Simulation summary

1. AlBa2NdO5 (space group No. 4): r2SCAN mean atomic volume 16.8 Å3/atom
2. NaF(100) [Fm-3m]/WS2(0001) [P6_3/mmc] junction: r²SCAN+rVV10 work of interfacial separation 0.249 J/m^2, shortest nearest-neighbour distance across the interface 3.01 Å, interfacial dipole -0.399 eV
3. Ti2NiIr (space group Fm-3m): r2SCAN color coordinate L* 72, color coordinate a* -4, colour coordinate b* -8, CIE 1976 a,b chroma 8
4. Ca2Pd2Pt (space group No. 15): r2SCAN hyperbolic window width 0.00 eV, average imaginary part of the interband relative permittivity (800–2500 nm) 27
5. KCN (space group R3m), at 20 GPa: r2SCAN effective mass of electrons 0.64 mₑ
6. AlCo4CuSe8 (space group No. 216): r2SCAN effective mass of electrons 0.92 mₑ
7. C17H15BrO (space group No. 5): r²SCAN+rVV10 elastic constant C11 23.8 GPa, elastic constant C12 4.6 GPa, elastic constant C13 9.8 GPa, elastic constant C22 20.2 GPa, elastic constant C23 6.1 GPa, elastic constant C33 20.8 GPa
8. Mg5Sn4Zn (space group No. 123): r2SCAN density of states at the Fermi energy 0.41 per eV per atom
9. AgGaSr2 (space group No. 123): r2SCAN mean atomic volume 29.5 Å3/atom
10. CsFeH6K2 (space group No. 139): r2SCAN principal component of the electric field gradient at the cesium site 7.04 ×10²¹ V/m², quadrupole asymmetry parameter for cesium 0.00, absolute value of eQV_zz/h at the cesium nucleus 0.584 MHz, position of the highest-frequency peak in the cesium NQR spectrum 0.125 MHz, principal component of the electric field gradient at the potassium site -2.17 ×10²¹ V/m², quadrupole asymmetry parameter for potassium 0.00
11. AsFeNiSb (space group No. 31), (021)-oriented surface: r2SCAN surface energy σ 0.75 J/m^2
12. GdO8P2Tl (space group No. 119): r²SCAN shifted to the HSE06 gap long-wavelength refractive index 1.85, optical dielectric constant 3.43, refractive index at 589 nm 1.89, static electronic birefringence 0.063, refractive-index anisotropy at 589 nm 0.056, Vd 31
13. BaF7GaMn (space group No. 15), calculated at 300 K: r²SCAN+U 50% thermal conductivity accumulation frequency at 100 nm grain size 43 1/cm, 90% thermal conductivity accumulation frequency at 100 nm grain size 304 1/cm
14. (ClO2)RuF6 (space group P2/c): r²SCAN+rVV10 electron occupation of the 4d subshell per ruthenium atom 5.2, Ru 4d-band center vs. VBM (occupied states) -4.20 eV, electron occupation of the 3p subshell per chlorine atom 2.4, Cl 3p-band center vs. VBM (occupied states) -7.82 eV, electron occupation of the 2p subshell per oxygen atom 4.2, O 2p-band center vs. VBM (occupied states) -4.27 eV
15. AgAlSe2(103) [I-42d]/AgAlS2(103) [I-42d] interface: r²SCAN+rVV10 with HSE06 band edges (remark: not checked against measurements) valence-band offset (AgAlSe2 minus AgAlS2) 0.60 eV, conduction-band offset (AgAlSe2 minus AgAlS2) -0.28 eV
16. AlTe2Zr6 (space group No. 189): r2SCAN Im ε_inter at ħω = 3 eV 16, Im ε_inter at ħω = 5 eV 9.7
17. ZnTa2O6 (zinc tantalate) (space group No. 136), calculated at 300 K: r2SCAN median mean free path Λ of thermal energy carriers 11 nm, κ-weighted median phonon speed 2.8 km s⁻¹, median lifetime of heat-carrying phonons 4.0 ps
18. CuPt2Sc (space group No. 139): HSE06 lowest optical-branch frequency at the BZ center (negative for an imaginary mode) 111.7 1/cm
19. Mg2GeS4 (space group Pnma): r2SCAN magnetic moment 0.00 Bohr magnetons per atom
20. quartz-type BAsO4 (space group P3121), C on O's site, site 6c at 0.13 0.72 0.29: r²SCAN with HSE06 band edges (remark: further charges may be stable) (+2/0) defect level above the top of the valence band 2.67 eV, (+2/0) defect level below the bottom of the conduction band 3.90 eV, (0/-1) defect level above the top of the valence band 4.47 eV, (0/-1) defect level below the bottom of the conduction band 2.09 eV, (-1/-2) defect level above the top of the valence band 5.11 eV, (-1/-2) defect level below the bottom of the conduction band 1.46 eV
21. CuI4In (space group No. 82): r²SCAN+rVV10 absolute value of eQV_zz/h at the indium nucleus 3.68 MHz, position of the highest-frequency peak in the indium NQR spectrum 0.613 MHz, principal component of the electric field gradient at the iodine site 50.4 ×10²¹ V/m², quadrupole asymmetry parameter for iodine 0.67, absolute value of eQV_zz/h at the iodine nucleus 838 MHz, position of the highest-frequency peak in the iodine NQR spectrum 234 MHz
22. Se2S (space group P1), -1.2% biaxial strain in the (001) plane: TASK effective mass of electrons 0.56 mₑ
23. Mg2TaNb2O8 (space group P-1): r2SCAN modulus of elasticity in shear 88.0 GPa, Young's modulus 226 GPa, Poisson coefficient 0.29, crystal density 6.18 g cm⁻³, bulk modulus under hydrostatic loading 173 GPa, Ranganathan–Ostoja-Starzewski anisotropy index 0.22
24. C18H14CuN8O8S2 (space group No. 2): r²SCAN+rVV10 calculated min. direct gap 1.75 eV
25. BaZn(CO3)2 (space group R-3): r²SCAN+rVV10, harmonic softest optical mode frequency at the Γ point (r2SCAN, negative for an unstable mode) -56 1/cm, r2SCAN wavenumber of the highest optical mode at Γ excluding the non-analytical term 1418 1/cm, lowest cell-doubling phonon frequency (r2SCAN, negative if imaginary) -43 1/cm, most negative vibrational frequency with the r2SCAN meta-GGA (0 if all frequencies are real) -56 1/cm, maximum phonon wavenumber at the r2SCAN level 1557 1/cm
26. sillenite-type Bi12GeO20, Ge-on-Bi antisite (Ge_{Bi}), at the chemical potential limit most favorable to the defect: r²SCAN with HSE06 band edges formation energy (charge -1, Fermi level at VBM) 3.91 eV
27. CsScH2As2O8 (space group P-1): r²SCAN+SOC spin splitting of the valence band 0.00 meV, coefficient α of the SOC-induced valence-band spin splitting 0.00 eV Å, spin-orbit-induced spin splitting in the conduction band 0.00 meV, CB spin-splitting coefficient α 0.00 eV Å
28. Y2AsSb, (11-20) film, about 8 Å thick (on the ordered crystal's own axes), with La for the outermost Y: HSE06 electronic density of states near the Fermi level (within about 0.2 eV) 0.101 states/eV per atom
29. CrNa3O6Yb2 (space group No. 12): r²SCAN+U average Bader charge of Na 0.86 e, average Bader charge of Yb 2.05 e, average Bader charge of Cr 1.81 e, average Bader charge of O -1.42 e
30. Ag2Ca6Zn (space group No. 69): r2SCAN minimum Ca–Ag interatomic distance 3.16 Å, minimum Ca–Zn interatomic distance 3.17 Å
31. In2Se3 (space group Cc), N on Se's site, site 4a at 0.14 0.27 0.9: r²SCAN+rVV10 with HSE06 band edges (remark: further charges may be stable) number of unpaired electrons in the 0 charge state 1, number of unpaired electrons in the -1 charge state 0.00
32. N5Ta4 (space group No. 87), (101)-oriented surface, outermost layer N, subsurface Ta: r2SCAN surface energy σ 2.14 J/m^2